Simulation summary

Pb2Ra5Te4 (I4/mmm) was studied in optB86b-vdW, where its cell volume (44 atoms) equals 1953 Å³.
Within r²SCAN, ZnAl2S4 (zinc thioaluminate) (Fd-3m) is found to have a cell volume of 1005 Å³, a number of atoms in the cell of 56 and a volume per atom of 17.94 Å³.
Cu2Hf2Si2AsP (P4mm) was studied in r²SCAN, where its cell volume equals 123.1 Å³, its number of atoms in the cell equals 8 and its volume per atom equals 15.38 Å³.
Within r²SCAN, GaCrV5Ta (Pmm2) is found to have a cell volume of 110.0 Å³ and a number of atoms in the cell of 8.
Within PBEsol, CdZnGeSe4 (I-4) is found to have a cell volume (Z = 2) of 359.2 Å³.
beta′-ZnAg was studied in r²SCAN, where its cell volume (2 atoms) equals 31.00 Å³.
NiCu5O8 (R-3m) was studied in PBE, where its cell volume (hexagonal axes, 42 atoms) equals 430.7 Å³.
Within r2SCAN+D3(BJ)-ATM, vacancy-ordered double perovskite cesium hexaiodostannate is found to have a cell volume of 1604 Å³ and a number of formula units Z of 4.